Simulation summary

formula, space group, system, method, computed band gap [eV]
Mg₄MnTe₅, "I-4, No. 82", -, HSE, 3.28
CaGe, "Cmcm, No. 63", -, r²SCAN, 0.00
Al3Cu2, I4/mmm, at 4 GPa, HISS, 0.00
IrPdGe₂, "Pmn2₁, No. 31", "(100) surface, 5.4 Å thick", HSE, 0.00